1. orthorhombic CaPbO3 in Pnma, (100)-oriented surface, 8.9 Å slab: r2SCAN+rVV10 CBM depth below vacuum 5.43 eV
2. amorphous Al-Si-Sr-O (cation ratio Al:Si:Sr = 63:23:14): HSE06 (remark: a learned potential made the glass) calculated E_gap (incl. tail states) 5.201 eV
3. triclinic Y4NiMn3O12 in P-1: r2SCAN+U K_0 184 GPa
4. tetragonal SrZnBi2 in I4/mmm: Meep, on r2SCAN extinction ratio of the wire-grid polariser at a wavelength of 365 nm 31.6 dB, wire-grid polarizer transmittance at 365 nm 66 %
5. tetragonal Pd5Ag2Sn in I4/mmm: r²SCAN average Bader volume of Pd 16.2 Å^3, average Bader volume of Ag 15.9 Å^3, average Bader volume of Sn 15.2 Å^3
6. La2Cu3Al in P63/mmc: r²SCAN mean Bader effective charge Q_B of La 1.13 e, mean Bader effective charge Q_B of Cu -0.88 e, mean Bader effective charge Q_B of Al 0.39 e
7. Ag2Cd3P10 in R3m, Si on P's site, site 3a at 0 0 0.53: r2SCAN with HSE06 band edges E_ZPL (electron capture, initial charge 0) 0.95 eV, relaxation energy E_rel (electron capture, initial charge 0) 0.16 eV, average phonon energy for electron capture in charge state 0 41 meV, lower-bound Huang-Rhys factor for capture of an electron by the defect with charge 0 3.9, classical ΔE_b for nonradiative electron capture at charge 0 0.97 eV, free-to-bound emission peak (radiative electron capture, initial q = 0) 0.79 eV
8. trigonal BaMg5As4 in P-3m1, at T = 300 K: r²SCAN a-axis phonon thermal conductivity κ_ph 1.4 W/m-K, κ_L along b 1.4 W/m-K, LTC along the c-axis 1.3 W/m-K
9. cubic LiZrPtGa in F-43m, +4.5% biaxial strain parallel to (001): SCAN+rVV10 average volume per atom 16.0 Å³ per atom
10. hexagonal Ta4CP2 in P-62m: r²SCAN Re(ε) at 633 nm 3.8, imaginary part of the relative permittivity at 633 nm 23
11. orthorhombic BaSrHfS4 in Cmmm, -0.5% biaxial strain parallel to (001): PBEsol E(ε) − E(0) 0.437 meV atom⁻¹, average in-plane stress (tensile positive) -0.546 GPa
12. La2Ni4Si3P in P4mm: r²SCAN ħω_p (intraband, unscreened) 4.21 eV, minimum Drude plasma frequency over polarization directions 3.86 eV, lowest plasmon energy ħω_pl 15.51 eV, absorptance averaged over the solar spectrum in the opaque limit 48 %, visible light transmission (VLT) through a 10 nm film 34 %, width of the photon-energy range with hyperbolic dispersion 0.00 eV
13. tetragonal FeRhAl2 in P4/mmm: r²SCAN formation energy per atom -0.67 eV atom⁻¹
14. L11 PtCu in R-3m, (10-11)-oriented surface, Pt termination above Cu: r²SCAN work function 5.21 eV
15. tetragonal CaPt2Au4 in I4/mmm: r²SCAN K_0 145 GPa
16. Ba2Ca2SiGeSe8 in Pm, on the lattice of Ba2Ca2SiGeS8: PBEsol lowest optical phonon frequency at Γ (imaginary shown as negative) -45.07 cm^-1
17. tetragonal BaSrAu2 in P4/mmm: AM05 formation energy per atom -0.62 eV atom⁻¹
18. tetragonal YOF: r2SCAN shifted to the HSE06 gap refractive index at 589 nm (E ⊥ c) 1.81, refractive index n_c at 589 nm 1.74 [experimental value: refractive index 1.682 (tetragonal, at 589 nm, least principal value)]
19. tetragonal K2YbCdAs2 in P-4m2: HSE06 calculated minimum direct band gap 1.08 eV, calculated E_gap with SO coupling 0.61 eV, calculated direct band gap with SOC 0.67 eV
20. trigonal Mg5ZnSTe5 in P3m1: r²SCAN formation energy per atom -1.04 eV atom⁻¹
21. monoclinic Ag2HgGeTeS3 in Cm: r²SCAN RMS displacement per Cartesian direction of Te atoms at 0 K 4.3 pm, RMS displacement per Cartesian direction of Te atoms at 300 K 14.4 pm, RMS displacement per Cartesian direction of Hg atoms at 0 K 4.9 pm, RMS displacement per Cartesian direction of Hg atoms at 300 K 19.0 pm
22. orthorhombic Ca3W2O3N4 in Cmc21: rev-vdW-DF2 average volume per atom 12.8 Å³ per atom
23. CuIrTaO6 in Pc: r2SCAN+U largest sphere-integrated spin magnetic moment 0.71 Bohr magnetons, energy of the most stable non-altermagnetic spin configuration with respect to the most stable altermagnetic one -6.6 meV per magnetic atom
24. BiCuSnS4 in Imma: r2SCAN with spin–orbit coupling (remark: The undoped crystal's own electrons and holes change the coefficient by 10 μV/K or more up to 10²⁰ per cm³ at 300 K, up to 10²⁰ at 600 K and up to 10²¹ at 900 K, and the second set's often at heavier doping and lower temperature too. Those values, of which some even have their sign reversed, hang on the overlap, and on giving electrons and holes the same relaxation time. r2SCAN can close a real gap. HSE06 gives these bands a gap of 0.29 eV) σ_cc/τ at zero doping and T = 300 K 2.5 ×10¹⁸ per Ω m s, σ_cc/τ at zero doping and T = 600 K 6.6 ×10¹⁸ per Ω m s, σ_cc/τ at zero doping and T = 900 K 12 ×10¹⁸ per Ω m s
25. orthorhombic V4Pd in Fmmm, (010)-oriented surface, 6.4 Å slab: r²SCAN calculated band-gap energy 0.00 eV
26. trigonal Mo3S2Se4 in P-3m1: optB86b-vdW formation energy per atom -0.57 eV atom⁻¹
27. NaBr·2H2O in P21/c, O on Br's site: r2SCAN+rVV10 with HSE06 band edges (remark: further charges may be stable) E_ZPL (electron capture, initial charge 0) 3.94 eV, relaxation energy E_rel (electron capture, initial charge 0) 2.89 eV, average phonon energy for electron capture in charge state 0 82 meV, classical ΔE_b for nonradiative electron capture at charge 0 0.09 eV
28. monoclinic Au3GaSb in P21/m: r²SCAN nearest-neighbour Au–Ga distance 2.60 angstrom, nearest-neighbour Au–Sb distance 2.64 angstrom
29. Fm-3m PbS(100)/Pnma MoO3(100): r2SCAN+rVV10 with HSE06 band edges valence band lineup (PbS measured from MoO3) 3.08 eV, conduction band lineup (PbS measured from MoO3) 0.322 eV
30. orthorhombic Mg14ZnCrO16 in Pmmm: r2SCAN+U average volume per atom 9.4 Å³ per atom
31. Li2BeH4 in P21/c, electrons: r2SCAN with spin–orbit coupling S at carrier concentration 1e+18 cm⁻³ and T = 900 K -610 μV/K, S at carrier concentration 1e+19 cm⁻³ and T = 900 K -413 μV/K, S at carrier concentration 1e+20 cm⁻³ and T = 900 K -224 μV/K, S at carrier concentration 1e+21 cm⁻³ and T = 900 K -79 μV/K
32. Pm-3m LaZn(110)/Fm-3m CdF2(110) interface: r2SCAN+rVV10 (remark: this method failed a lab check: work of separation) work of separation W_sep 2.31 J m-2